We ran r²SCAN on NbVNiIr (space group Pmmm) and found that its magnitude of the V spin magnetic moment with spin-orbit coupling is 0.89 Bohr magnetons.

When Ag₃(AsO₄)₂ (space group #14) is calculated with r²SCAN, the CBM effective mass is 3.20 m_0.

When Cs2NaAcI6 (space group Fm-3m) is calculated with r2SCAN with spin–orbit coupling, the VB spin splitting is 0.00 meV, the valence-band linear Rashba/Dresselhaus spin-splitting coefficient is 0.00 eV Å, the conduction-band spin splitting is 0.00 meV and the conduction-band spin-splitting coefficient α is 0.00 eV Å.

When MgHfPd (space group P4/nmm) is calculated with HSE, the lowest zone-center optical phonon frequency (negative if imaginary) is 89.31 cm^-1.

We ran r2SCAN+rVV10 on non-crystalline AlSiYOxNy (Al:Si:Y = 40:30:30, O:N = 88:12) (remark: a learned potential made the glass) and found that its cv (harmonic, 500 K) is 0.759 J/g·K and its cv (harmonic, 600 K) is 0.797 J/g·K.

We ran r2SCAN+rVV10 with HSE06 band edges on I4/m Ti5Se4(100) on Pmc21 AlGaN2(010) [wurtzite (10-10)] (remark: this method failed a lab check: a barrier's change between two metals on one substrate) and found that its Schottky barrier to the conduction band is 2.13 eV and its Schottky barrier to the valence band is 2.26 eV.

When O vacancy in Ba3Dy4O9 (space group R32) (site 9d at 0.56 0 0) is calculated with r2SCAN with HSE06 band edges (remark: further charges may be stable; The perfect crystal gains by a distortion that a defect or a carrier set off in another calculation, so it is probably unstable at 0 K, and these numbers are for the undistorted form), the zero-phonon line energy E_ZPL for capture of a hole by the defect with charge +1 is 3.03 eV, the relaxation energy for hole capture in charge state +1 is 0.98 eV, the mean phonon energy of the q → q + 1 hole-capture transition with q = +1 is 37 meV, the classical barrier ΔEb for non-radiative hole capture in the +1 charge state is 1.07 eV, the emission maximum assuming radiative hole capture by a center of charge +1 is 2.05 eV and the full width at half maximum of the emission band at 300 K for hole capture at charge +1 is 0.57 eV.

When Ag₂CuSbO₄ (space group #2) is calculated with r2SCAN+rVV10, the site magnetic moment (max.) is 0.94 Bohr magnetons, the saturation magnetic polarisation Js is 0.00 T, the unsigned degree of spin polarisation at EF is 0.00 % and the magnetic energy difference ΔE = E_other − EFM (lowest-energy other order) is -22 meV per magnetic atom.

We ran r²SCAN on a Co_Cu center in Pd₂CuIn (space group #123) (1 in every 8 substituted) (remark: doubtful: the run may have ended in a false, metastable or unconverged electronic or spin state) and found that its D(E) averaged from about 0.4 eV below to about 0.4 eV above EF is 0.279 states/eV per atom, its spin polarisation in the vicinity of the Fermi level is -15.12 %, its total magnetic moment per cell is 2.022 Bohr magnetons and its largest local magnetic moment (spin contribution) is 2.157 Bohr magnetons.

We ran r2SCAN+U shifted to the HSE06 gap on Ca₄NiO₆ (space group #167) and found that its ordinary-ray index of refraction at a wavelength of 589 nm is 2.35 and its refractive index nc at 589 nm is 2.39.

When K₂PtO₂ (space group #71) is calculated with r²SCAN, the cell volume per atom is 16.4 Å^3/atom.

We ran HSE on SnW2O8 (space group P2/c) and found that its calculated direct band gap is 4.36 eV, its calculated energy gap including spin-orbit interaction is 4.29 eV and its calculated minimum direct band gap with spin-orbit coupling is 4.36 eV.